Within r2SCAN+U, CrSnSbO6 (P42nm) is found to have a volume of the unit cell of 202.1 Å³ and a number of atoms in the cell of 18.

Hf3SnO8 (P-43m) was studied in SevenNet-l3i5 (machine-learned potential), where its volume of the unit cell equals 135.5 Å³, its number of atoms in the cell equals 12 and its volume per atom equals 11.29 Å³.

Al9In3N2 (P-3m1) was studied in PBEsol+SOC, where its volume of the unit cell equals 242.3 Å³ and its number of formula units Z equals 1.

Sc4SiS2 (Cmcm) was studied in r²SCAN, where its volume of the unit cell (28 atoms) equals 539.8 Å³.

BaIn2Ga2 (I4/mmm) was studied in OFR2, where its volume of the unit cell equals 250.7 Å³ and its number of formula units Z equals 2.

Within PBE+D4, S (P3221) is found to have a volume of the unit cell of 70.66 Å³, a number of atoms in the cell of 3 and a volume per atom of 23.55 Å³.

LaYNi2 (Pm) was studied in HSEsol, where its volume of the unit cell (4 atoms) equals 82.08 Å³.

Na2TaNO6 (R32) was studied in PET-OMat-S+D3(BJ) (machine-learned potential), where its volume of the unit cell (hexagonal axes, Z = 3) equals 429.0 Å³.

Within PBEsol, KMgCuS2 (P2/c) is found to have a volume of the unit cell of 229.7 Å³ and a number of atoms in the cell of 10.

Within PET-OMat-S (machine-learned potential), TiWO5 (Pm) is found to have a volume of the unit cell of 94.11 Å³ and a number of formula units Z of 1.

Within r²SCAN, Li2Cu3Si (R-3m) is found to have a volume of the unit cell (hexagonal axes, Z = 3) of 237.4 Å³.

CsTlTiH6 (P3m1) was studied in PBE, where its volume of the unit cell (9 atoms) equals 152.8 Å³.